Calculated properties

With r2SCAN-L, we obtain for Na2LaSbSe4 [P2/m] (remark: doubtful) a CBM effective mass of 0.33 mₑ.
With r2SCAN+rVV10, we obtain for C20H10O4 [P-1] a CBM effective mass of 6.10 mₑ.
With r2SCAN+D3(BJ), we obtain for CH3Cl3Sn [Pnma] a CBM effective mass of 0.74 mₑ.
With r2SCAN+rVV10, we obtain for OsLiNaBr6 [P-31c] a CBM effective mass of 8.60 mₑ.
With r2SCAN+rVV10, we obtain for C18H14BrN3O2 [P-1] a CBM effective mass of 8.00 mₑ.
With r²SCAN, we obtain for SrO [P63/mmc] a CBM effective mass of 0.62 mₑ. Measurements on SrO (Fm-3m) find an electron mass of 0.77 m_e (polaron, Hall mobility).
Calculations on FeSeS [Pmn2_1] with revTPSS (remark: doubtful) yield a CBM effective mass of 1.54 mₑ.
Calculations on Ti2Mn2CaSr3O12 [Cmm2] with r2SCAN+U yield a CBM effective mass of 0.54 mₑ.
With PBEsol, we obtain for Cd4MgTe3S2 [Cm] a CBM effective mass of 0.10 mₑ.
Calculations on PbThRbCsS4 [P2/m] with r²SCAN yield a CBM effective mass of 0.76 mₑ.
Calculations on C10H6B2F4N4 [C2/m] with rMS-RPBEl yield a CBM effective mass of 3.49 mₑ.
With r2SCAN+rVV10, we obtain for Rb2FeSe2 [Ibam] a CBM effective mass of 6.70 mₑ.